Computed values

## TiO2 (space group P3221)
SevenNet-0 (machine-learned potential) results
unit-cell volume: 181.2 Å³
number of formula units Z: 3
volume per atom: 20.14 Å³

## Cd4Se3Te2Zn (space group R3m)
r²SCAN results
conventional cell volume (hexagonal axes): 898.8 Å³
number of formula units Z: 3